Task: estimate the DFT-r2SCAN result for tetragonal ordered CaGa0.8Al0.2 (P4/mmm).
Answer: energy above hull (E_hull) 74 meV per atom, cohesive energy per atom 2.96 eV per atom, N(EF) 0.43 per eV per atom, γ_band 2.04 mJ/(mol K²) and density 3.43 g cm⁻³

Q: What does DFT-r2SCAN give for tetragonal TaMnNi2 (P4/mmm)?
A: The energy above hull (E_hull) is 101 meV per atom, the cohesive energy per atom is 5.31 eV per atom, the N(EF) is 0.40 per eV per atom, the γ_band is 3.72 mJ/(mol K²), the density is 11.74 g cm⁻³ and the DFT+SOC formation energy is -0.194 eV per atom.

Q: What does DFT-r2SCAN give for Pt5AgSi (P4/mmm)?
A: The energy above hull (E_hull) is 52 meV per atom, the cohesive energy per atom is 5.45 eV per atom, the N(EF) is 0.73 per eV per atom, the γ_band is 11.97 mJ/(mol K²), the density is 16.87 g cm⁻³ and the DFT+SOC formation energy is -0.288 eV per atom.

Task: estimate the DFT-r2SCAN result for hexagonal Ba5Al5Sb (P-6m2).
Answer: energy above hull (E_hull) 0.0 meV per atom, cohesive energy per atom 3.33 eV per atom, N(EF) 0.19 per eV per atom, γ_band 5.1 mJ/(mol K²), density 4.40 g cm⁻³ and DFT+SOC formation energy -0.542 eV per atom

Task: estimate the DFT-r2SCAN result for hexagonal Zr3CuAl3Ge2 (P-62m).
Answer: energy above hull (E_hull) 13 meV per atom, cohesive energy per atom 5.03 eV per atom, N(EF) 0.17 per eV per atom, γ_band 3.69 mJ/(mol K²) and density 6.10 g cm⁻³

Task: estimate the r2SCAN+rVV10 result for trigonal HgTlPbAs (P3m1).
Answer: energy above hull (E_hull) 103 meV per atom, cohesive energy per atom 2.27 eV per atom, N(EF) 0.37 per eV per atom, γ_band 3.52 mJ/(mol K²), density 8.94 g cm⁻³ and DFT+SOC formation energy 0.081 eV per atom

Task: estimate the DFT-r2SCAN result for rhombohedral MoRhPd2 (R3m).
Answer: energy above hull (E_hull) 86 meV per atom, cohesive energy per atom 4.88 eV per atom, N(EF) 0.88 per eV per atom, γ_band 8.32 mJ/(mol K²) and density 11.6 g cm⁻³

Task: estimate the DFT-r2SCAN result for TaVPt6 (P4/mmm).
Answer: energy above hull (E_hull) 27 meV per atom, cohesive energy per atom 6.46 eV per atom, N(EF) 0.32 per eV per atom, γ_band 6.08 mJ/(mol K²), density 18.99 g cm⁻³ and DFT+SOC formation energy -0.600 eV per atom

Q: What does DFT-r2SCAN give for tetragonal Ca5Pt4Ag (P4/mmm)?
A: The energy above hull (E_hull) is 42 meV per atom, the cohesive energy per atom is 4.42 eV per atom, the N(EF) is 0.18 per eV per atom, the γ_band is 4.3 mJ/(mol K²), the density is 8.36 g cm⁻³ and the DFT+SOC formation energy is -0.768 eV per atom.

Q: What does DFT-r2SCAN give for Ni4PdPt (C2/m)?
A: The energy above hull (E_hull) is 38 meV per atom, the cohesive energy per atom is 4.76 eV per atom, the N(EF) is 1.20 per eV per atom, the γ_band is 16.98 mJ/(mol K²), the density is 12.14 g cm⁻³ and the DFT+SOC formation energy is -0.025 eV per atom.

Task: estimate the DFT-r2SCAN result for monoclinic Rh2Pt4Cu3 (C2/m).
Answer: energy above hull (E_hull) 84 meV per atom, cohesive energy per atom 5.08 eV per atom, N(EF) 1.08 per eV per atom, γ_band 23.04 mJ/(mol K²), density 15.7 g cm⁻³ and DFT+SOC formation energy -0.049 eV per atom

Task: estimate the DFT-r2SCAN result for tetragonal BaSr2Ca9 (P4/mmm).
Answer: energy above hull (E_hull) 28 meV per atom, cohesive energy per atom 2.01 eV per atom, N(EF) 1.02 per eV per atom, γ_band 28.9 mJ/(mol K²) and density 1.98 g cm⁻³

Task: estimate the DFT-r2SCAN result for TaRuRhZn (F-43m).
Answer: energy above hull (E_hull) 0.0 meV per atom, cohesive energy per atom 5.88 eV per atom, N(EF) 0.08 per eV per atom, γ_band 0.80 mJ/(mol K²), density 12.93 g cm⁻³ and DFT+SOC formation energy -0.588 eV per atom

Task: estimate the DFT-r2SCAN result for CuPtSe4 (P2/m).
Answer: energy above hull (E_hull) 63 meV per atom, cohesive energy per atom 3.51 eV per atom, N(EF) 0.42 per eV per atom, γ_band 5.88 mJ/(mol K²), density 7.64 g cm⁻³ and DFT+SOC formation energy -0.228 eV per atom

Task: estimate the r2SCAN+rVV10 result for monoclinic MnAsTe4 (P2/m).
Answer: energy above hull (E_hull) 62 meV per atom, cohesive energy per atom 2.90 eV per atom, N(EF) 0.53 per eV per atom, γ_band 7.50 mJ/(mol K²), density 6.40 g cm⁻³ and DFT+SOC formation energy -0.152 eV per atom

Q: What does DFT-r2SCAN give for MgInGa4 (F-43m)?
A: The energy above hull (E_hull) is 144 meV per atom, the cohesive energy per atom is 2.51 eV per atom, the N(EF) is 0.44 per eV per atom, the γ_band is 6.18 mJ/(mol K²) and the density is 5.87 g cm⁻³.

Q: What does DFT-r2SCAN give for orthorhombic SrCa2Pd (Pnma)?
A: The energy above hull (E_hull) is 26 meV per atom, the cohesive energy per atom is 2.90 eV per atom, the N(EF) is 0.53 per eV per atom, the γ_band is 4.96 mJ/(mol K²) and the density is 3.36 g cm⁻³.

Q: What does DFT-r2SCAN give for monoclinic Ta4In (C2/m)?
A: The energy above hull (E_hull) is 53 meV per atom, the cohesive energy per atom is 6.80 eV per atom, the N(EF) is 0.88 per eV per atom, the γ_band is 10.35 mJ/(mol K²), the density is 14.92 g cm⁻³ and the DFT+SOC formation energy is 0.041 eV per atom.

Q: What does DFT-r2SCAN give for tetragonal Ti2In3 (P4/m)?
A: The energy above hull (E_hull) is 51 meV per atom, the cohesive energy per atom is 3.52 eV per atom, the N(EF) is 0.53 per eV per atom, the γ_band is 6.25 mJ/(mol K²) and the density is 7.36 g cm⁻³.

Q: What does r2SCAN+rVV10 give for tetragonal Mg2InBi (P4/mmm)?
A: The energy above hull (E_hull) is 119 meV per atom, the cohesive energy per atom is 2.32 eV per atom, the N(EF) is 0.32 per eV per atom, the γ_band is 3.00 mJ/(mol K²), the density is 6.28 g cm⁻³ and the DFT+SOC formation energy is -0.098 eV per atom.

Q: What does DFT-r2SCAN give for La2Rh4Sn3Bi (P-4m2)?
A: The energy above hull (E_hull) is 70 meV per atom, the cohesive energy per atom is 4.92 eV per atom, the N(EF) is 0.60 per eV per atom, the γ_band is 14.2 mJ/(mol K²), the density is 9.35 g cm⁻³ and the DFT+SOC formation energy is -0.732 eV per atom.

Task: estimate the DFT-r2SCAN result for rhombohedral Sc4Co2IrCu (R-3m).
Answer: energy above hull (E_hull) 21 meV per atom, cohesive energy per atom 5.08 eV per atom, N(EF) 0.59 per eV per atom, γ_band 11.20 mJ/(mol K²), density 7.01 g cm⁻³ and DFT+SOC formation energy -0.504 eV per atom

Task: estimate the DFT-r2SCAN result for trigonal Zr8C3N3S2 (P-3m1).
Answer: energy above hull (E_hull) 82 meV per atom, cohesive energy per atom 7.11 eV per atom, N(EF) 0.27 per eV per atom, γ_band 10.1 mJ/(mol K²) and density 6.52 g cm⁻³

Q: What does DFT-r2SCAN give for tetragonal FeCuZn6 (P4/mmm)?
A: The energy above hull (E_hull) is 32 meV per atom, the cohesive energy per atom is 2.20 eV per atom, the N(EF) is 0.31 per eV per atom, the γ_band is 5.92 mJ/(mol K²) and the density is 8.09 g cm⁻³.